Calculated properties

r²SCAN, against HSE06's band edges predicts that the Mn_Nb defect in Nb12WO33 (C2, No. 5) has a donor ionization energy of 2.74 eV, an EA − EV of 1.53 eV, a deepest defect level measured from the nearest band edge of 1.53 eV, a photon energy ħω_max at the maximum of the defect emission band of 0.99 eV and a classical energy barrier to non-radiative capture at the defect of 0.27 eV.